Calculated properties

When K3AgCr2O8 (space group P-3m1) is calculated with r²SCAN, the electron density of states mass is 12 m_e, the effective density of conduction states at 300 K is 1e+21 per cm³, the distance to the next conduction band is 0.04 eV, the hole mass is 18 m_e, the hole density of states mass is 20 m_e and the effective density of valence states at 300 K is 2.3e+21 per cm³.

We ran GGA-PBEsol on La1 O8 Si2 Ta1 (space group No. 82) (remark: doubtful: two programs disagree under PBEsol) and found that its mean lattice thermal conductivity at 300 K is 3.626 W/(m K), its lattice thermal conductivity across the c axis at 300 K is 4.230 W/(m K), its lattice thermal conductivity along the c axis at 300 K is 2.418 W/(m K) and its mean lattice thermal conductivity at 300 K with a single isotope of each element is 3.629 W/(m K).

We ran r²SCAN on Bi1 In2 Li1 O6 (space group No. 146) and found that its electron mass (in the ab plane) is 0.27 m_e and its electron mass (along c) is 0.28 m_e.

We ran r²SCAN on Ag1 Cd1 Cu1 S4 Si1 (space group No. 82) and found that its specific heat at 300 K is 0.407 J/(g K).

We ran r²SCAN+rVV10 on Ga2 Ni1 Se4 (space group No. 164) (at 300 K) and found that its cubic forces at classical thermal displacements percent of harmonic is 18, its four phonon percent of heat carrying phonons scattering is 5 and its tunnelling percent of conductivity is 1.

We ran HSE on Cs2 Sn1 Zn1 (space group No. 63) and found that its calculated least direct gap is 0.99 eV, its calculated band gap with spin-orbit coupling is 0.99 eV, its density is 4.14 g/cm³ and its energy above competing phases is -20 meV/atom.

When a missing As atom (V_As) in As4 Ba3 Si2 (space group No. 15) (site 8f at 0.24 0.43 0.25, in the growth that favours it most) is calculated with r²SCAN+rVV10 with HSE06 band edges (remark: further charges may be stable), the formation energy with Fermi level in mid gap is 1.68 eV.

When Co1 Sc4 Zr1 (space group No. 12) is calculated with r²SCAN + SOC, the magnetic anisotropy constant is 0.067 MJ/m³ and the magnetic anisotropy energy is 0.054 meV per magnetic atom.